Simulation summary

## LaMg6Ag4 [P-6m2]
r2SCAN results
energy above hull (E_hull): 21 meV per atom
energy of cohesion: 2.53 eV per atom
density of states at the Fermi energy: 0.51 per eV per atom
bare electronic specific heat coefficient γ: 13.3 mJ/(mol K²)
density: 5.00 g/cm³

## CuGa2AsTe2 [I-4m2]
r2SCAN+rVV10, harmonic results
ω_max (r2SCAN): 262 1/cm
lattice vibrational entropy (r2SCAN, T = 298 K): 223.2 J/(mol K)
frequency of the most unstable phonon mode from r2SCAN (negative, or 0 if all modes are stable): 0 1/cm
single-axis r.m.s. atomic displacement √⟨u²⟩ of Te at T = 0 K (r2SCAN meta-GGA): 0.0379 Å
mean vibration frequency of tellurium atoms with the r²SCAN meta-GGA: 125 1/cm
Te-sublattice mean force constant at the r2SCAN level: 144 N/m

## ordered Hf0.5Ti0.5CoCuAl [P-4m2, No. 115]
r2SCAN results
energy above hull (E_hull): 77 meV per atom
energy of cohesion: 4.85 eV per atom
density of states at the Fermi energy: 0.35 per eV per atom
bare electronic specific heat coefficient γ: 3.28 mJ/(mol K²)
density: 8.00 g/cm³
formation energy per atom including spin-orbit coupling: -0.412 eV per atom

## Ti6Co3Ni [P21/m, No. 11]
r2SCAN results
energy above hull (E_hull): 114 meV per atom
energy of cohesion: 4.91 eV per atom
density of states at the Fermi energy: 0.65 per eV per atom
bare electronic specific heat coefficient γ: 15.3 mJ/(mol K²)
density: 6.14 g/cm³

## La5Zn [C2/m, No. 12]
r2SCAN results
energy above hull (E_hull): 24 meV per atom
energy of cohesion: 3.63 eV per atom
density of states at the Fermi energy: 1.18 per eV per atom
bare electronic specific heat coefficient γ: 16.74 mJ/(mol K²)
density: 6.11 g/cm³

## La2Ag3Zn [Cm, No. 8]
r2SCAN results
energy above hull (E_hull): 1 meV per atom
energy of cohesion: 3.32 eV per atom
density of states at the Fermi energy: 0.78 per eV per atom
bare electronic specific heat coefficient γ: 10.98 mJ/(mol K²)
density: 7.74 g/cm³

## ordered Mg0.75Cd0.25As2 [C222, No. 21]
PET-OMAD-S (machine-learned potential) results
average linear CTE at 300 K: 8.236 ppm/°C
average Grüneisen parameter at 300 K: 0.561
Cp at 300 K: 70.68 J/(mol K)
third-law entropy at 298.15 K: 108.99 J/(mol K)

## BaMg2Hf2O7 [I4/mmm, No. 139]
r2SCAN results
Cv(50 K): 38 J/(mol K)
Cv(100 K): 103 J/(mol K)
Cv(200 K): 193 J/(mol K)
Cv(298 K): 238 J/(mol K)
Cv(600 K): 281 J/(mol K)
Cv(1000 K): 293 J/(mol K)

## Zr6PdSe2 [P-62m, No. 189]
PBEsol+DMFT results
electronic specific heat coefficient Cel/T: 11.511 mJ/(mol K²)

## VW2Si6 [C222, No. 21]
PBEsol+DMFT results
electronic specific heat coefficient Cel/T: 6.120 mJ/(mol K²)

## K2MoO3S [C2/m]
r2SCAN results
entropy of lattice vibrations at 50 K: 30.1 J/(mol K)
entropy of lattice vibrations at 100 K: 81.9 J/(mol K)
entropy of lattice vibrations at 200 K: 159.6 J/(mol K)
entropy of lattice vibrations at 298 K: 214.9 J/(mol K)
entropy of lattice vibrations at 600 K: 323.4 J/(mol K)
entropy of lattice vibrations at 1000 K: 408.8 J/(mol K)

## In2Se2S [C2/m, No. 12]
r2SCAN+rVV10 results
entropy of lattice vibrations at 50 K: 30.5 J/(mol K)
entropy of lattice vibrations at 100 K: 76.5 J/(mol K)
entropy of lattice vibrations at 200 K: 146.0 J/(mol K)
entropy of lattice vibrations at 298 K: 192.5 J/(mol K)
entropy of lattice vibrations at 600 K: 277.0 J/(mol K)
entropy of lattice vibrations at 1000 K: 340.5 J/(mol K)

## NiCu4Al2 [R-3m, No. 166]
PBEsol+DMFT results
electronic specific heat coefficient Cel/T: 5.761 mJ/(mol K²)

## Y2MgPd3Ge4 [P-4m2, No. 115]
r2SCAN results
energy above hull (E_hull): 40 meV per atom
energy of cohesion: 4.54 eV per atom
density of states at the Fermi energy: 0.32 per eV per atom
bare electronic specific heat coefficient γ: 7.6 mJ/(mol K²)
density: 7.21 g/cm³

## Mg12Pd5Ga2 [C2/m, No. 12]
r2SCAN results
energy above hull (E_hull): 61 meV per atom
energy of cohesion: 2.88 eV per atom
density of states at the Fermi energy: 0.32 per eV per atom
bare electronic specific heat coefficient γ: 14.2 mJ/(mol K²)
density: 4.51 g/cm³

## V3WCr [C2/m, No. 12]
r2SCAN results
energy above hull (E_hull): 50 meV per atom
energy of cohesion: 5.08 eV per atom
density of states at the Fermi energy: 1.02 per eV per atom
bare electronic specific heat coefficient γ: 12.05 mJ/(mol K²)
density: 9.67 g/cm³
formation energy per atom including spin-orbit coupling: 0.015 eV per atom

## HfPt2Zn2 [Fddd]
r2SCAN results
energy above hull (E_hull): 62 meV per atom
energy of cohesion: 4.90 eV per atom
density of states at the Fermi energy: 0.16 per eV per atom
bare electronic specific heat coefficient γ: 1.85 mJ/(mol K²)
density: 14.16 g/cm³
formation energy per atom including spin-orbit coupling: -0.750 eV per atom

## Y8AsP3Se4 [R-3m]
r2SCAN results
energy above hull (E_hull): 1 meV per atom
energy of cohesion: 5.54 eV per atom
density of states at the Fermi energy: 0.36 per eV per atom
bare electronic specific heat coefficient γ: 13.4 mJ/(mol K²)
density: 5.23 g/cm³

## trigonal Se [P3121]
r2SCAN+rVV10 results
entropy of lattice vibrations at 50 K: 7.8 J/(mol K)
entropy of lattice vibrations at 100 K: 18.0 J/(mol K)
entropy of lattice vibrations at 200 K: 32.4 J/(mol K)
entropy of lattice vibrations at 298 K: 41.8 J/(mol K)
entropy of lattice vibrations at 600 K: 58.8 J/(mol K)
entropy of lattice vibrations at 1000 K: 71.5 J/(mol K)
experiment: standard entropy = 42.4 J/(mol K) (gray, 298 K)

## CaLa5In3 [P-62m]
r2SCAN results
energy above hull (E_hull): 0.0 meV per atom
energy of cohesion: 3.73 eV per atom
density of states at the Fermi energy: 0.36 per eV per atom
bare electronic specific heat coefficient γ: 7.65 mJ/(mol K²)
density: 6.05 g/cm³

## Ti4SnC2Se [P-6m2, No. 187], at p = 5 GPa
PBEsol+DMFT results
electronic specific heat coefficient Cel/T: 8.704 mJ/(mol K²)

## Cu10Sn3 [P63/m, No. 176]
r2SCAN results
energy above hull (E_hull): 31 meV per atom
energy of cohesion: 3.72 eV per atom
density of states at the Fermi energy: 0.22 per eV per atom
bare electronic specific heat coefficient γ: 6.6 mJ/(mol K²)
density: 9.14 g/cm³
formation energy per atom including spin-orbit coupling: 0.033 eV per atom
experiment: Cu10Sn3 (ζ-bronze, P63): density = 8.95 g/cm³ (directly measured density)

## dicobalt nitride (Co2N) [P-31m, No. 162]
PBEsol+DMFT results
electronic specific heat coefficient Cel/T: 14.904 mJ/(mol K²)

## Rb3(CO3)F [R-3c, No. 167]
r2SCAN results
Cv(50 K): 70.4 J/(mol K)
Cv(100 K): 115.2 J/(mol K)
Cv(200 K): 143.2 J/(mol K)
Cv(298 K): 156.8 J/(mol K)
Cv(600 K): 180.0 J/(mol K)
Cv(1000 K): 190.4 J/(mol K)

## cobalt(III) selenide (Co2Se3) [R-3c, No. 167]
r2SCAN results
energy above hull (E_hull): 44 meV per atom
energy of cohesion: 3.70 eV per atom
density of states at the Fermi energy: 0.21 per eV per atom
bare electronic specific heat coefficient γ: 2.45 mJ/(mol K²)
density: 7.13 g/cm³

## LaRuSn [P4/nmm]
PBEsol+DMFT results
electronic specific heat coefficient Cel/T: 6.918 mJ/(mol K²)

## Cu4Au5In [P4/mmm, No. 123]
r2SCAN results
energy above hull (E_hull): 35 meV per atom
energy of cohesion: 3.57 eV per atom
density of states at the Fermi energy: 0.28 per eV per atom
bare electronic specific heat coefficient γ: 6.6 mJ/(mol K²)
density: 14.47 g/cm³
formation energy per atom including spin-orbit coupling: -0.073 eV per atom

## AuSnTe3 [P-1, No. 2]
r2SCAN+rVV10 results
energy above hull (E_hull): 74 meV per atom
energy of cohesion: 3.04 eV per atom
density of states at the Fermi energy: 0.19 per eV per atom
bare electronic specific heat coefficient γ: 2.25 mJ/(mol K²)
density: 7.17 g/cm³
formation energy per atom including spin-orbit coupling: -0.078 eV per atom

## Ba2AuZn3Sn4 [P-4m2, No. 115]
r2SCAN results
energy above hull (E_hull): 16 meV per atom
energy of cohesion: 2.99 eV per atom
density of states at the Fermi energy: 0.28 per eV per atom
bare electronic specific heat coefficient γ: 6.7 mJ/(mol K²)
density: 7.37 g/cm³
formation energy per atom including spin-orbit coupling: -0.499 eV per atom

## TiVO4 [Pmn21, No. 31]
r2SCAN+U results
Cv(50 K): 9.0 J/(mol K)
Cv(100 K): 36.0 J/(mol K)
Cv(200 K): 82.8 J/(mol K)
Cv(298 K): 109.2 J/(mol K)
Cv(600 K): 136.8 J/(mol K)
Cv(1000 K): 144.6 J/(mol K)

## SmRhO3 [Pnma]
first-order quasi-harmonic phonons in HSE06 (with r2SCAN's k-mesh correction) results
coefficient of linear thermal expansion αL at 300 K, averaged over directions (HSE06 hybrid functional): 6.7 ppm/°C
mean αL (HSE06, 300–1000 K): 8.0 ppm/°C
Grüneisen γ (300 K, HSE06): 1.51
thermal pressure coefficient γV at 300 K calculated with HSE06: 4.10 MPa/K
B_Reuss at 300 K from HSE06: 200.8 GPa
isobaric molar heat capacity at 300 K using the HSE06 hybrid functional: 97.5 J/(mol K)

## YPd4Zn8 [I4/mmm]
r2SCAN results
energy above hull (E_hull): 59 meV per atom
energy of cohesion: 2.95 eV per atom
density of states at the Fermi energy: 0.44 per eV per atom
bare electronic specific heat coefficient γ: 13.4 mJ/(mol K²)
density: 8.45 g/cm³